First-principles data

- tetragonal Fr2PaOCl5 (I4mm, #107): HSE06 calculated bandgap 5.2 eV
- cubic K2RuZnC6N6 (Fm-3m, #225): PBEsol calculated bandgap 3.8 eV
- orthorhombic barium bismuth oxide (BaBi2O4) (Cmcm, #63): LDA calculated bandgap 1.0 eV
- rhombohedral KMgAsO4 (R-3, #148): DD-r2SCANH with spin-orbit coupling calculated bandgap 8.3 eV